Computed values

Within r²SCAN, CuZrO3 [P21] is found to have an energy of formation of -2.50 eV per atom.
Within r2SCAN with HSE06's shift, glassy (HfO2)0.567(BaO)0.402(La2O3)0.031 (remark: a learned potential made the glass) is found to have a calculated Tauc gap of 5.383 eV and a refractive index at 633 nm of 1.938.
triclinic GeTeCl [P-1] was studied in r2SCAN+rVV10, where its field gradient Vzz (Cl) equals 17.4 ×10²¹ V/m², its field gradient's asymmetry (Cl) equals 0.11, its quadrupole coupling size (Cl) equals 34.3 MHz and its highest NQR line (Cl) equals 17.2 MHz.
LaSb2O4I [P4/mmm] was studied in HSE, where its lowest optical phonon at the zone centre (negative if imaginary) equals -39.82 cm⁻¹.
rhombohedral Ni2FeTaO6 [R3] (at a temperature of 600 K) was studied in r2SCAN+U, where its lattice thermal conductivity within one 100 nm grain (a) equals 3.0 W/(m K), its lattice thermal conductivity within one 100 nm grain (b) equals 3.0 W/(m K) and its lattice thermal conductivity within one 100 nm grain (c) equals 2.8 W/(m K).
Within r²SCAN, orthorhombic BaAuGa2 [Cmcm] is found to have an energy of formation of -0.58 eV per atom.
Within r²SCAN, orthorhombic NbAs [Cmcm] is found to have an energy of formation of -0.71 eV per atom.
V4AuAl3 [Immm] was studied in r²SCAN, where its states at the Fermi level equals 0.57 per eV per atom.
Within r²SCAN, Mg4Al3 [P63/m] is found to have an absorption of a small sphere in water (400 to 700 nm) of 4.4 μm²/μm³ and an absorption of a small sphere in water (700 to 1350 nm) of 1.1 μm²/μm³.
K3O4F [I4/mmm] was studied in SevenNet-l3i5 (machine-learned potential), where its bulk modulus equals 20 GPa.
rhombohedral BaNi4O8 [R-3m] was studied in r2SCAN+U, where its electron mass (in the ab plane) equals 2.1 m_e and its electron mass (along c) equals 46 m_e.
Within HSE06 + spin-orbit coupling, electrons in IrSbS [Pca21] is found to have a Seebeck coefficient at 300 K (doping 1e+18 per cm³) of -440 μV/K, a Seebeck coefficient at 300 K (doping 1e+19 per cm³) of -246 μV/K, a Seebeck coefficient at 300 K (doping 1e+20 per cm³) of -88 μV/K and a Seebeck coefficient at 300 K (doping 1e+21 per cm³) of -38 μV/K.